{"formula": "(110)-oriented Ag₃Sn₂Ge₃P₆ surface", "sg": "I-43m", "case": "terminated by Ag₂Sn₂P₂ over 2 Ag, from the bulk band edges", "xc": "r²SCAN", "surface electron affinity χ [eV]": 4.43}
{"formula": "(01-11)-oriented Ba₃SrNb₂O₉ surface", "sg": "P-3m1", "case": "terminated by half a layer of BaO over Ba, from the bulk band edges", "xc": "HSE06", "surface electron affinity χ [eV]": 0.12}
{"formula": "AgInGa4Te8", "sg": "C2", "case": "(001) surface, ending in half a plane of Te over Te and AgGa, from the bulk band edges", "xc": "r2SCAN+rVV10", "surface electron affinity χ [eV]": 5.15}
{"formula": "Y3Au3Sb4", "sg": "I-43d", "case": "(100) surface, ending in half a plane of Y2Au2 over 2 Sb, from the bulk band edges", "xc": "HSE06", "surface electron affinity χ [eV]": 3.75}
{"formula": "(110)-oriented K₄B₁₀O₁₅(OH)₄ surface", "sg": "C2/c", "case": "terminated by half a layer of O over H, O (out of B₂O₅), B (out of KB₂OH), O (out of 3 O), half a layer of B, 2 O (out of 3 O), KBOH (out of KB₂OH), B₂O₄ (out of B₂O₅), BH, B, half a layer of O and K₂BO₃, from the bulk band edges", "xc": "r²SCAN", "surface electron affinity χ [eV]": 1.78}
{"formula": "(11-20)-oriented Al₅P₂Sb₃ surface", "sg": "R3m", "case": "d_slab = 4.2 Å", "xc": "rMS-RPBEl", "surface electron affinity χ [eV]": 3.51}
{"formula": "(110)-oriented InGaNAs surface", "sg": "Pmc2₁", "case": "d_slab = 13.2 Å", "xc": "r²SCAN", "surface electron affinity χ [eV]": 4.61}
{"formula": "(001)-oriented PdGeSeS₂ surface", "sg": "C2/m", "case": "terminated by S over Ge, from the bulk band edges", "xc": "r2SCAN+rVV10", "surface electron affinity χ [eV]": 4.85}
{"formula": "(001)-oriented MgCd₄Te₅ surface", "sg": "I-4m2", "case": "terminated by half a layer of Cd over Te, Cd, Te, Cd, Te and Cd, from the bulk band edges", "xc": "r2SCAN+rVV10", "surface electron affinity χ [eV]": 3.93}
{"formula": "(001)-oriented Ba₂NbN₃ surface", "sg": "C2/c", "case": "d_slab = 13.1 Å", "xc": "r2SCAN+D3(BJ)", "surface electron affinity χ [eV]": 1.47}
{"formula": "(010)-oriented C₃₂H₂₈CaO₁₄PbS₄ surface", "sg": "C2/m", "case": "terminated by 2 O (out of C₂O₂) over S (out of C₂S), 2 H, 2 C (out of C₂S), 2 C, 2 H, 2 C (out of C₂O₂) and 2 C, from the bulk band edges", "xc": "r2SCAN+rVV10", "surface electron affinity χ [eV]": 4.79}
{"formula": "(11-20)-oriented In₅NP₂Sb₂ surface", "sg": "R3m", "case": "d_slab = 8.4 Å", "xc": "r2SCAN+SOC", "surface electron affinity χ [eV]": 4.38}
{"formula": "LaRhS3", "sg": "Pnma", "case": "(100) surface, ending in half a plane of S over La, from the bulk band edges", "xc": "r²SCAN", "surface electron affinity χ [eV]": 4.63}
{"formula": "(110)-oriented HgZnSe₂ surface", "sg": "Pna2₁", "case": "terminated by HgSe over HgSe, from the bulk band edges", "xc": "r2SCAN+rVV10", "surface electron affinity χ [eV]": 5.08}
{"formula": "(101)-oriented Gd₅Y₃O₁₂ surface", "sg": "I2₁2₁2₁", "case": "terminated by YO₃ over 2 Gd, from the bulk band edges", "xc": "r²SCAN", "surface electron affinity χ [eV]": 0.75}
{"formula": "InClBr₂", "sg": "P1", "case": "isolated sheet, layer number N = 1", "xc": "HSE06+D3", "surface electron affinity χ [eV]": 3.84}
{"formula": "(101)-oriented In₂GeSe surface", "sg": "I-42d", "case": "terminated by half a layer of In over Se, from the bulk band edges", "xc": "r2SCAN+rVV10", "surface electron affinity χ [eV]": 4.92}
{"formula": "(20-1)-oriented C₁₄H₁₀HgN₆S₂ surface", "sg": "C2/c", "case": "terminated by H (out of CH₂) over H (out of CH), half a layer of C, half a layer of C, HN, half a layer of C, half a layer of C, CHNS, C (out of CH), CH (out of CH₂), 2 N, CH₂, CH, H (out of CHNS) and 2 C, from the bulk band edges", "xc": "HSE06", "surface electron affinity χ [eV]": 3.88}
{"formula": "SbO(SO₄)", "sg": "P-1", "case": "(100)-oriented surface, terminated by O over S, O, 2 O and O, from the bulk band edges", "xc": "r²SCAN", "surface electron affinity χ [eV]": 5.97}
{"formula": "(100)-oriented Ba₂CaS₃ surface", "sg": "Immm", "case": "d_slab = 6.4 Å", "xc": "N12-SX", "surface electron affinity χ [eV]": 1.81}
{"formula": "(130)-oriented NaFeF₃ surface", "sg": "Cmcm", "case": "terminated by NaF over 2 F, from the bulk band edges", "xc": "r2SCAN+U", "surface electron affinity χ [eV]": 1.04}
{"formula": "(100)-oriented AgInCr₄Se₈ surface", "sg": "F-43m", "case": "terminated by half a layer of Ag over 2 Se, from the bulk band edges", "xc": "r²SCAN", "surface electron affinity χ [eV]": 5.19}
{"formula": "(010)-oriented Gd₃BiO₇ surface", "sg": "P-1", "case": "terminated by O over O and 2 O, from the bulk band edges", "xc": "r²SCAN", "surface electron affinity χ [eV]": 4.20}
{"formula": "Cd4ZnS5", "case": "(010) film, about 10 Å thick ({110} on the underlying cubic axes), with Se for the outermost S", "xc": "PBEsol", "electron affinity χ [eV]": 4.24}
{"formula": "(011)-oriented HgC₄N₃H₅Cl₂ surface", "sg": "P2₁/m", "case": "terminated by H over NH₂, HCl (out of HCl₂) and C₃N, from the bulk band edges", "xc": "HSE06", "surface electron affinity χ [eV]": 2.70}
{"formula": "Sr5As3H", "sg": "P63/mcm", "case": "(10-11) surface, ending in half a plane of Sr2H over As, from the bulk band edges", "xc": "r2SCAN+rVV10", "surface electron affinity χ [eV]": 1.91}
{"formula": "(001)-oriented C₄H₆HgN₈ surface", "sg": "I4₁/a", "case": "terminated by half a layer of Hg over N, 2 N (out of N₂H), CN, H (out of N₂H), H, H, C, half a layer of Hg and N, from the bulk band edges", "xc": "r2SCAN+rVV10", "surface electron affinity χ [eV]": 3.35}
{"formula": "PtSe₂Br₂", "case": "neutral V_Br in a sheet, 20-atom host supercell", "xc": "r²SCAN", "remark": "doubtful", "electron affinity χ [eV]": 6.04}
{"formula": "(110)-oriented CsSnS₃ surface", "sg": "P-1", "case": "d_slab = 7.2 Å", "xc": "HISS", "surface electron affinity χ [eV]": 2.45}
{"formula": "(112)-oriented Na₄FeO₄ surface", "sg": "P-1", "case": "terminated by O (out of NaO) over Na, Na (out of NaO) and NaFe, from the bulk band edges", "xc": "r2SCAN+U", "surface electron affinity χ [eV]": 3.35}
{"formula": "(001)-oriented inverse spinel MgFe₂O₄ surface", "sg": "Imma", "case": "terminated by half a layer of Fe₂O₄ over Fe, from the bulk band edges", "xc": "HSE06", "surface electron affinity χ [eV]": 5.85}
{"formula": "AcHO2", "sg": "P21", "case": "(100) surface, 17.0 Å film", "xc": "r²SCAN", "surface electron affinity χ [eV]": 1.02}